According to GGA-PBE, Sc2CoSi2 (space group C2/m) has a unit-cell volume (Z = 4) of 323.0 Å³ and a volume per atom of 16.15 Å³. At the r²SCAN level, MnHg4 (space group No. 12) shows a unit-cell volume (Z = 2) of 227.0 Å³.